Calculated properties

compound, space group, theory, remark, magnetic moment [μB per formula unit]
ZnGeAsP, I212121, r2SCAN, -, 0.00
GaCo3Mn2, No. 65, r2SCAN, -, 0.00
VSbCl, No. 156, vdW-DF-cx, not the ground state, 1.03
IrMnB, No. 38, r2SCAN, -, 0.43
Ag2CdPuO6, R-3, r2SCAN, -, 2.0
GaNi3Pr2, No. 166, PBEsol, 4f moments left out, 0.00
scheelite-type RbIO4, -, rev-vdW-DF2, -, 0.00
Cs3In2GaSb12, C2, r2SCAN, -, 0.00
Co9Al2Ge, P-3m1, PBEsol, another spin order may be lower, 10.64
WMnO4, No. 13, BLYP, in its own antiferromagnetic order, 0.00
inverse Heusler AlCoMn2, No. 216, HSE06, doubtful, 2.0
PaLiO3, No. 161, r2SCAN, -, 0.00
NbFeSr2O6, No. 12, SOGGA, not the ground state, 4.83
Tl2PtAs4Se8, P-1, r2SCAN+rVV10, -, 0.00
Sc2Te, No. 164, PBE, -, 1.06
Fe2W2O9, I4/m, r2SCAN+U, -, 0.00